Calculated properties

* tetragonal Nb3Ru4Ag (I4/mmm, tetragonal), at the lattice parameters of Nb3Ru4Cu: HISS calculated band gap 0.00 eV
* tetragonal V2Co2Pt (P4/mbm, tetragonal): r2SCAN (remark: metallic, and in good metals electrons carry most of the heat) bulk modulus divided by modulus of rigidity 2.02, longitudinal wave velocity 5.90 km/s, transverse elastic wave velocity vt 3.22 km/s, average elastic wave velocity vm 3.59 km/s, Debye temperature θD 464 K, lower limit of lattice thermal conductivity 1.3 W/mK
* Ba5Ag2Sn (Fmmm), neutral Ag interstitial, 32-atom cell: r2SCAN max. displacement of host atoms 0.805 Å
* cubic Ba2AgAs (Fm-3m, cubic): PBEsol (remark: without LO-TO splitting) highest optical phonon frequency at Γ 101 cm-1
* tetragonal LaSbSe (P4/nmm, tetragonal): r²SCAN+rVV10 5d-projected local density of states at the Fermi level per eV per lanthanum atom 0.026, 4f-projected local density of states at the Fermi level per eV per lanthanum atom 0.013, 5s-projected local density of states at the Fermi level per eV per antimony atom 0.027, 5p-projected local density of states at the Fermi level per eV per antimony atom 0.17, 4p-projected local density of states at the Fermi level per eV per selenium atom 0.010
* YRh3Si2 (Imma): r2SCAN phonon contribution to the Helmholtz free energy (T = 50 K) 40 meV atom⁻¹, phonon contribution to the Helmholtz free energy (T = 100 K) 37 meV atom⁻¹, phonon contribution to the Helmholtz free energy (T = 200 K) 22 meV atom⁻¹, phonon contribution to the Helmholtz free energy (T = 298 K) -3 meV atom⁻¹, phonon contribution to the Helmholtz free energy (T = 600 K) -122 meV atom⁻¹, phonon contribution to the Helmholtz free energy (T = 1000 K) -338 meV atom⁻¹
* orthorhombic Y2ScRh (Imm2, orthorhombic): r2SCAN elastic stiffness constant C11 131 GPa, elastic stiffness constant C12 30.0 GPa, elastic stiffness constant C13 53.7 GPa, elastic stiffness constant C22 97.7 GPa, elastic stiffness constant C23 35.6 GPa, elastic stiffness constant C33 97.2 GPa
* rhombohedral Na2ZrSeO6 (R-3, rhombohedral): PBEsol mean atomic volume 11.1 Å3/atom
* Mg3CdSe4 (P-43m): an optimally tuned hybrid (PBE-based, with a spin-orbit correction) excess of the minimum direct energy gap over Eg as predicted by the optimally tuned hybrid 0.00 eV
* cubic Ca4Ga6O13 (I-43m, cubic): r2SCAN lowest optical phonon frequency at Γ (imaginary shown as negative) 47.32 cm-1
* monoclinic SrSnSiS4 (P2_1/m, monoclinic): r2SCAN enthalpy of formation -1.17 eV/atom
* Cs3Re2OCl10 (I4/mmm): r²SCAN+rVV10 maximum sphere-projected spin moment 1.02 μ_B
* tetragonal Ca2RhPd3Sb4 (P-4m2, tetragonal): r2SCAN calcium electric field gradient (Vzz) 0.40 ×10²¹ V/m², EFG asymmetry (Ca) 0.81, absolute value of the nuclear quadrupole coupling constant of calcium 0.390 MHz, highest-frequency Ca NQR line 0.078 MHz, rhodium electric field gradient (Vzz) -0.44 ×10²¹ V/m², EFG asymmetry (Rh) 0.00
* monoclinic Mg2Te3O8 (C2/c, monoclinic): r2SCAN maximum directional lattice thermal conductivity at room temperature from the Boltzmann transport equation with r2SCAN 3.95 W/mK
* tetragonal Hf5Se4 (I4/m, tetragonal): LDA N(E) within ~0.4 eV of EF 0.516 states/eV per atom
* tetragonal RhAu (I4_1/amd, tetragonal), at the lattice parameters of RhPt: PET-OMat-S (machine-learned potential) (remark: without LO-TO splitting) highest optical phonon frequency at Γ 226 cm-1